Simulation summary

PBE+rVV10L gives NiPtMo₆ in P4/mmm a unit-cell volume of 119.3 Å³ and a number of atoms in the cell of 8.
r2SCAN+rVV10 predicts that BaPbO2 in C2/m has a unit-cell volume of 316.8 Å³ and a number of atoms in the cell of 16.
DFT-PBEsol gives ZnCdMg₂O₄ in P4/mmm a unit-cell volume of 84.88 Å³ and a number of formula units Z of 1.
SevenNet-0 (machine-learned potential) predicts that Ga₄CoIrSc₂ in Amm2 has a unit-cell volume of 261.5 Å³ and a number of formula units Z of 2.